First-principles data

With the study of doping limits (r2SCAN, against HSE06's band edges), we obtain for LiAgCuMg4In2AlS10 [P2_1, monoclinic] an n-type Fermi-level limit below EC of 0.77 eV, a p-type Fermi-level pinning energy above the valence-band maximum of 0.80 eV and a minimum of the electron and hole doping limits of 0.77 eV.
With r2SCAN, we obtain for fluorite-type NiSi2 a D(E) averaged from about 0.4 eV below to about 0.4 eV above EF of 0.267 states/eV per atom.